Simulation summary

[r2SCAN] Al₂CdTiAs₄ (101) [I4̄] (remark: may be polar): surface energy = 0.92 J/m2
[r2SCAN] LaAu2Al [Pnma]: reflectance (450 nm) = 52 %, reflectance (550 nm) = 57 %, reflectance (633 nm) = 57 %, reflectance (650 nm) = 57 %